Formula & Symmetry & Theory & Result \\
\hline
Co3Si & Cmmm & r²SCAN & cell volume V 766.1 Å³; number of atoms in the cell 72 \\
HgNi$_2$Se$_3$ (mercury nickel selenide) & P$\bar{3}$m1 & r²SCAN & cell volume V 229.4 Å³; number of formula units Z 2 \\
LiNbO3-type FeScO3 & R3c & r²SCAN & cell volume V (hexagonal axes) 324.6 Å³; number of formula units Z 6 \\
Fe2Ni2PdAs4 & Cm & r2SCAN+rVV10 & cell volume V 2154 Å³; number of formula units Z 16 \\